DFT-r2SCAN gives YFe3Ga2 (space group P6/mmm) a colour CIELAB (L*) of 78, a colour CIELAB (a*) of -1, a colour CIELAB (b*) of 5 and a colour CIELAB (C*) of 5.

DFT-r2SCAN gives AgGa$_2$Mg$_2$ (space group C2/m, no. 12) a colour CIELAB (L*) of 86, a colour CIELAB (a*) of -1, a colour CIELAB (b*) of -4 and a colour CIELAB (C*) of 5.

DFT-r2SCAN gives CoPPa (space group P$\bar{3}$m1, no. 164) a colour CIELAB (L*) of 78, a colour CIELAB (a*) of -1, a colour CIELAB (b*) of 2 and a colour CIELAB (C*) of 2.

DFT-r2SCAN predicts that NbNiPZr (space group P2$_1$/m, no. 11) has a colour CIELAB (L*) of 74, a colour CIELAB (a*) of 1, a colour CIELAB (b*) of -3 and a colour CIELAB (C*) of 3.

DFT-r2SCAN predicts that InGa (space group C2/m) has a colour CIELAB (L*) of 93, a colour CIELAB (a*) of -1, a colour CIELAB (b*) of 0.00 and a colour CIELAB (C*) of 1.

DFT-r2SCAN gives Y4Ni2In5 (space group P2/m) a colour CIELAB (L*) of 77, a colour CIELAB (a*) of 2, a colour CIELAB (b*) of 4 and a colour CIELAB (C*) of 5.

DFT-r2SCAN gives HfIn$_2$Pd$_3$ (space group Cmmm, no. 65) a colour CIELAB (L*) of 78, a colour CIELAB (a*) of -4, a colour CIELAB (b*) of 11 and a colour CIELAB (C*) of 11.

r²SCAN+rVV10 gives NaLa4Se5 (space group I4/m) a colour CIELAB (L*) of 46, a colour CIELAB (a*) of -9, a colour CIELAB (b*) of 11 and a colour CIELAB (C*) of 14.